Formula	Symmetry	Method	Remark	RPBE adsorption energy of Cl relative to that of OH [eV]
ScZn11Al	C2/m	RPBE	−0.52 eV on another face	-0.296